{"compound": "ZnIn2Se2S2", "space_group": "P1", "system": "Li on Zn's site", "method": "DD-RSH-CAM", "remark": "further charges may be stable", "(0/+) donor level above the valence band [eV]": 0.35, "(0/+) donor level below the conduction band [eV]": 2.27, "(-/0) acceptor level above the valence band [eV]": 0.47, "(-/0) acceptor level below the conduction band [eV]": 2.15}